Q: What does r2SCAN give for triclinic ZnTiO₃ (zinc metatitanate) (No. 2) ((001) biaxial strain, ε = -1%)?
A: The maximum distance from O to its first-shell neighbors is 2.156 angstrom and the strain perpendicular to the (001) plane is 1.117 %.